Calculated properties

compound  space group  method  theoretical energy band gap [eV]
B2 MgY  No. 221  BLYP  0.00